Simulation summary

| crystal | space group | case | theory | total magnetic moment per atom [μB/atom] |
|---|---|---|---|---|
| MnCrF4 | P2_1/c | - | r2SCAN+U | 0.00 |
| Mn2Br3Cl | C2/m | - | r2SCAN+U+rVV10 | 0.00 |
| OsOBrCl | Imm2 | - | r2SCAN+rVV10 | 0.00 |
| Yb3Ni13B2 | P6/mmm | - | r2SCAN | 0.24 |
| ScIrCo2 | P4/mmm | with the lattice vectors of ScIrRh2 | LAK | 0.90 |
| MnAl2TeO8 | Cmmm | - | r2SCAN+U | 0.00 |
| CaBi2TcO6 | P21/c | - | r2SCAN | 0.00 |
| Ca2CrRe2O12 | Pbcn | - | r2SCAN | 0.00 |